When Sc$_2$MgZrRh$_4$ (space group R$\bar{3}$m) is calculated with r²SCAN, the nearest neighbours (Sc–Rh) is 2.70 Å, the nearest neighbours (Zr–Rh) is 2.71 Å and the nearest neighbours (Mg–Rh) is 2.79 Å.